W2RhPt [P4/mmm, no. 123] by r2SCAN → absorption cross section per unit volume of a small sphere in water from 400 to 700 nm 8.8 μm²/μm³, absorption cross section per unit volume of a small sphere in water from 700 to 1350 nm 3.7 μm²/μm³
CaPt5As2 [Immm, no. 71] by r2SCAN → absorption cross section per unit volume of a small sphere in water from 400 to 700 nm 17 μm²/μm³, absorption cross section per unit volume of a small sphere in water from 700 to 1350 nm 6.0 μm²/μm³
Ru2HfSi [Cmcm] by r2SCAN → absorption cross section per unit volume of a small sphere in water from 400 to 700 nm 9.5 μm²/μm³, absorption cross section per unit volume of a small sphere in water from 700 to 1350 nm 3.6 μm²/μm³
Ag3ZrF8 [Pm-3m, no. 221] by r2SCAN → absorption cross section per unit volume of a small sphere in water from 400 to 700 nm 2.5 μm²/μm³, absorption cross section per unit volume of a small sphere in water from 700 to 1350 nm 0.48 μm²/μm³